DFT results

We ran r²SCAN on Na3MnNp3S8 in R-3m and found that its distance to the convex hull is 63 meV atom⁻¹, its cohesive energy is 4.57 eV/atom, its total density of states (TDOS) at EF is 0.34 per eV per atom, its band value of the electronic specific heat coefficient is 12.2 mJ/(mol K²), its theoretical density is 5.03 g cm⁻³ and its E_form (SOC) is -1.682 eV/atom.